Simulation summary

Calculations on amorphous silicon-carbon-nitrogen-hydrogen (28 at.% Si, 61 at.% C, 5 at.% N and 6 at.% H, density 2.060 g/cm³) with r2SCAN+rVV10 (remark: a learned potential made the glass; this method failed its lab check; its conductivities tend to be low) yield a κ_AF at 100 K of 0.372 W/mK, a κ_AF at 150 K of 0.568 W/mK, a κ_AF at 200 K of 0.707 W/mK, a κ_AF at 250 K of 0.803 W/mK, a κ_AF at 400 K of 0.955 W/mK and a κ_AF at 500 K of 1.00 W/mK.
Calculations on the Cu_Mn defect (site 2 of 3) in Al4Mn5Ta [P4/mmm, No. 123] (1 in 20) with r2SCAN yield a highest spin magnetic moment among all atomic sites of 3.459 Bohr magnetons.
Calculations on Nb2KPS10 [Pca21, No. 29] with r2SCAN+rVV10 yield an elastic tensor component C11 of 104 GPa, an elastic tensor component C12 of 15.4 GPa, an elastic tensor component C13 of 11.5 GPa, an elastic tensor component C22 of 27.2 GPa, an elastic tensor component C23 of 11.2 GPa and an elastic tensor component C33 of 31.8 GPa.
Calculations on La vacancy migration in cubic lanthanum aluminium oxide (ion charge: 3, path: the easiest) with HSE06 on a learned potential's paths yield a diffusion barrier of 4.70 eV.
With r2SCAN+U, we obtain for CuCo2SiO5 [C2/m] (remark: without LO-TO splitting) a highest-frequency Γ mode without LO–TO splitting of 948 cm^-1.
Calculations on Sr3Sc2Si3O12 [Ia-3d] with r2SCAN yield a formation energy from the elements of -3.41 eV atom⁻¹.
Calculations on RbNpP2O8 [C2/m, No. 12] with r2SCAN yield a saturation magnetic polarisation J_s of 0.11 T.
Calculations on the Ag_i defect in TaAg3S4 [P-43m, No. 215] with r2SCAN+rVV10 with HSE06 band edges (remark: further charges may be stable) yield a ZPL (h⁺ capture at q = 0) of 1.83 eV, a relaxation energy for hole capture in charge state 0 of 0.07 eV, an emission maximum assuming radiative hole capture by a center of charge 0 of 1.76 eV and a photoluminescence linewidth at 300 K for recombination of a valence-band hole with the defect in charge state 0 of 0.15 eV.
With r2SCAN, we obtain for AuPt3As8 [R-3, No. 148] a mean atoms-in-molecules (AIM) basin volume for Pt of 19.6 Å^3, a mean atoms-in-molecules (AIM) basin volume for Au of 20.1 Å^3 and a mean atoms-in-molecules (AIM) basin volume for As of 18.1 Å^3.
Calculations on Mg30NiMnO32 [P4/mmm] with r2SCAN+U yield a formation energy from the elements of -2.96 eV atom⁻¹.
Calculations on orthorhombic CoMnGe with r2SCAN yield a pressure derivative of the highest mode frequency of 3.4 cm-1/GPa, a Grüneisen parameter γ_i of the highest-wavenumber mode of 1.56, a minimum mode Grüneisen parameter for frequencies at or above 50 cm-1 of 0.1 and a bulk modulus of 145 GPa.
With r2SCAN+U, we obtain for V4ZnCu3O14 [P1, No. 1] a formation energy from the elements of -1.88 eV atom⁻¹.
Calculations on BiSb3 [Pmm2, No. 25] with r2SCAN+rVV10 yield an Im ε_inter at ħω = 3 eV of 11 and an Im ε_inter at ħω = 5 eV of 4.0.
With r2SCAN+rVV10, we obtain for a film of L12 VIr3(111) on orthorhombic Al4CO4(110) (remark: this method failed a lab check: work of separation) a work of separation of 1.33 J m⁻².
Calculations on CoTa4As [I422, No. 97] with r2SCAN yield a shear elastic modulus of 128 GPa, a Young's modulus E of 324 GPa, a Poisson ratio of 0.26, a mass density of 14.9 g/cm^3, a bulk modulus B of 226 GPa and a Ranganathan–Ostoja-Starzewski anisotropy index of 0.02.
With r2SCAN+rVV10, we obtain for a film of tetragonal BaHfN2(001) on hexagonal CuAlO2(10-10) a work of separation of 0.465 J m⁻², a minimum distance across the interface d_min of 3.12 Å and a dipole potential step across the interface of -1.33 eV.
With r2SCAN, we obtain for Ga2Mg8Si [C2/m, No. 12] an Im ε_inter at ħω = 3 eV of 14 and an Im ε_inter at ħω = 5 eV of 2.1.
Calculations on BaZrGeO5 [C2/c] with r2SCAN shifted to the HSE06 gap yield a direct optical absorption onset E_onset at 1 μm⁻¹ of 5.72 eV, a calculated absorption edge offset above E_g of 0.37 eV, a direct optical absorption onset E_onset at 10 μm⁻¹ of 6.36 eV, a linear absorption coefficient (direct transitions, 589 nm) of 0.00 per μm and an ideal solar cell efficiency for a 0.5 μm thick absorber with direct absorption only of 0.0 %.
With PBEsol, we obtain for ZnSiAsP [I212121, No. 24] a highest Γ-point phonon frequency of the simulation cell of 459.4 cm^-1 and an enthalpy of mixing ΔH_mix from the I-42d end members ZnSiP2 and ZnSiAs2 of 7.680 meV atom⁻¹.
With r2SCAN+rVV10, we obtain for Tl3YNp2Se6 [C2/m] a Np-projected spin moment magnitude from a calculation with spin-orbit coupling of 3.58 Bohr magnetons and a total spin magnetic moment with spin-orbit coupling of 7.75 μB per formula unit.
Calculations on ReCsCl6 [C2/c, No. 15] with r2SCAN+rVV10 yield a formation energy from the elements of -1.32 eV atom⁻¹.
Calculations on yttrium monoaluminate [Pmc21, No. 26] with r2SCAN yield a highest polar longitudinal optical phonon frequency of 890 cm^-1.
With r2SCAN, we obtain for Y6SiAs2S3 [C2/m, No. 12] a real part of the dielectric function at 633 nm of 4.9 and an imaginary part of the dielectric constant at a wavelength of 633 nm of 6.0.
With r2SCAN, we obtain for Ir4FeY2Ge3 [P-4m2, No. 115] a formation energy from the elements of -0.78 eV atom⁻¹.